DFT results

InGaAl3Sb5 (Imm2) / PET-OMAD-S (machine-learned potential) / lowest optical-branch frequency at the BZ center (negative for an imaginary mode): 39.83 cm⁻¹ / isotropically averaged linear thermal expansion coefficient (TEC) at 300 K: 1.150 ppm/°C / mean Gruneisen parameter ⟨γ⟩ (300 K): 0.129 / molar heat capacity at constant pressure and 300 K: 232.7 J/(mol K) / standard entropy at 298.15 K: 372.7 J/(mol K)
Ag2AuI4 (P-42m) / r2SCAN+rVV10 / energy above the hull (EAH): 86 meV per atom / cohesion energy: 2.38 eV atom⁻¹ / N(E_F): 0.85 per eV per atom / unrenormalized Sommerfeld coefficient γ_0: 14.07 mJ/(mol K²) / crystal density: 6.35 g cm⁻³ / ΔE_f with SOC: -0.091 eV atom⁻¹
BaAgAuGeSe4 (C2, No. 5) / r2SCAN+rVV10 / vibrational entropy at 50 K: 75.2 J/(mol K) / vibrational entropy at 100 K: 161.6 J/(mol K) / vibrational entropy at 200 K: 278.4 J/(mol K) / vibrational entropy at 298 K: 353.6 J/(mol K) / vibrational entropy at 600 K: 490.4 J/(mol K) / vibrational entropy at 1000 K: 592.0 J/(mol K)
La3Cu3Sb4 (I-43d, No. 220) / r2SCAN meta-GGA / C_V at 50 K: 109 J/(mol K) / C_V at 100 K: 196 J/(mol K) / C_V at 200 K: 234 J/(mol K) / C_V at 298 K: 242 J/(mol K) / C_V at 600 K: 248 J/(mol K) / C_V at 1000 K: 249 J/(mol K)
MgScCu2 (Fm-3m, No. 225) / DFT (PBEsol) / lowest optical-branch frequency at the BZ center (negative for an imaginary mode): 104.2 cm⁻¹ / isotropically averaged linear thermal expansion coefficient (TEC) at 300 K: 15.69 ppm/°C / mean Gruneisen parameter ⟨γ⟩ (300 K): 1.662 / molar heat capacity at constant pressure and 300 K: 97.76 J/(mol K) / standard entropy at 298.15 K: 136.84 J/(mol K)
In3O3N (R-3m, No. 166) / r2SCAN meta-GGA / vibrational entropy at 50 K: 11.2 J/(mol K) / vibrational entropy at 100 K: 39.9 J/(mol K) / vibrational entropy at 200 K: 100.8 J/(mol K) / vibrational entropy at 298 K: 151.2 J/(mol K) / vibrational entropy at 600 K: 259.0 J/(mol K) / vibrational entropy at 1000 K: 344.4 J/(mol K)
Y2Sc5Ni2 (Cmce, No. 64) / r2SCAN meta-GGA / energy above the hull (EAH): 75 meV per atom / cohesion energy: 4.34 eV atom⁻¹ / N(E_F): 0.96 per eV per atom / unrenormalized Sommerfeld coefficient γ_0: 20.34 mJ/(mol K²) / crystal density: 4.18 g cm⁻³
Ni5Cu3 (R-3m, No. 166) / r2SCAN meta-GGA / energy above the hull (EAH): 49 meV per atom / cohesion energy: 4.32 eV atom⁻¹ / N(E_F): 0.90 per eV per atom / unrenormalized Sommerfeld coefficient γ_0: 16.88 mJ/(mol K²) / crystal density: 9.31 g cm⁻³
HfNiPd (Amm2, No. 38) / r2SCAN meta-GGA / energy above the hull (EAH): 101 meV per atom / cohesion energy: 5.61 eV atom⁻¹ / N(E_F): 0.37 per eV per atom / unrenormalized Sommerfeld coefficient γ_0: 2.61 mJ/(mol K²) / crystal density: 12.4 g cm⁻³ / ΔE_f with SOC: -0.573 eV atom⁻¹
Ag2SiO3 (Cmc21) / a learned potential, harmonic, on a structure that the potential relaxed and DFT didn't / MLIP ratio of the top to the bottom of the first phonon gap (1 if gapless): 1.04 / zero-point energy from a machine-learned potential: 67.0 meV per atom / vibrational entropy at 298 K from a machine-learning potential: 166.8 J/(mol K); vs expt.: Ag2SiO3 (P212121): standard entropy 177.49 J/(mol K)
Ba15CaHf16O48 (Cm), element: Ca / a learned potential, harmonic, on a structure that the potential relaxed and DFT didn't / zero-point energy from a machine-learned potential: 53.4 meV per atom / vibrational entropy at 298 K from a machine-learning potential: 2032 J/(mol K) / MLIP-predicted mean calcium phonon frequency: 131 cm⁻¹ / MLIP-predicted per-axis RMS thermal displacement of Ca atoms at 298 K: 0.140 angstrom
Ca8Ag2Bi (C2/m, No. 12) / r2SCAN meta-GGA / energy above the hull (EAH): 105 meV per atom / cohesion energy: 2.52 eV atom⁻¹ / N(E_F): 0.60 per eV per atom / unrenormalized Sommerfeld coefficient γ_0: 15.6 mJ/(mol K²) / crystal density: 3.33 g cm⁻³ / ΔE_f with SOC: -0.271 eV atom⁻¹